According to DFT (r2SCAN), ZrNi$_{2}$Sb [P6$_{3}$/mmc, #194] has a cell volume V of 126.4 Å³, a number of formula units Z of 2 and a volume per atom of 15.80 Å³.
At the SevenNet-l3i5 (machine-learned potential) level, KScTi$_{2}$O$_{6}$ [P4/mmm, #123] shows a cell volume V (Z = 1) of 116.3 Å³ and a volume per atom of 11.63 Å³.
According to DFT-PBE, La$_{5}$CoGe$_{3}$ [P6$_{3}$/mcm, #193] has a cell volume V (18 atoms) of 507.2 Å³.
At the PET-OMAD-S (machine-learned potential) level, Al$_{2}$GaP$_{3}$ [C2/m, #12] shows a cell volume V (12 atoms) of 192.9 Å³ and a volume per atom of 16.07 Å³.
At the DFT-PBEsol level, MgAgSn [F-43m] shows a cell volume V of 268.0 Å³ and a number of atoms in the cell of 12.
At the optB88-vdW level, tetragonal scheelite NaO$_{4}$I shows a cell volume V of 347.4 Å³ and a number of formula units Z of 4.
At the DFT-PBE level, Cd$_{2}$SeTe [P$\bar{6}$m2, #187] shows a cell volume V of 105.4 Å³ and a number of formula units Z of 1.
At the DFT (r2SCAN) level, TiPt$_{6}$Ge$_{6}$ [P6/mmm, #191] shows a cell volume V (13 atoms) of 216.7 Å³.
According to DFT (r2SCAN), Nd$_{2}$AuZnSi$_{2}$ [P$\bar{6}$m2, #187] has a cell volume V (6 atoms) of 135.9 Å³.
According to DFT-PBEsol, PbSn2ZnS4 [P2/m] has a cell volume V of 177.6 Å³ and a number of formula units Z of 1.
At the hybrid DFT (HSE06) level, ZrSc7Si [Fmm2] shows a cell volume V of 821.0 Å³ and a number of formula units Z of 4.
At the PET-OMat-S (machine-learned potential) level, W3IrPt2 [P4/mmm] shows a cell volume V of 92.72 Å³, a number of atoms in the cell of 6 and a volume per atom of 15.45 Å³.
At the PET-OMAD-S (machine-learned potential) level, Lu3Rh2Pt [P4/mmm] shows a cell volume V (Z = 1) of 111.3 Å³.
According to DFT-PBEsol, cubic K3Sb [Fm-3m] (remark: doubtful) has a cell volume V (16 atoms) of 580.1 Å³.
According to r2SCAN0, LiBa$_{4}$CuC$_{2}$O$_{10}$ [I$\bar{4}$2m, #121] has a cell volume V (Z = 2) of 499.7 Å³.
At the DFT (r2SCAN) level, MgZnO$_{2}$ [I4$_{1}$/amd, #141] shows a cell volume V of 152.2 Å³ and a number of formula units Z of 4.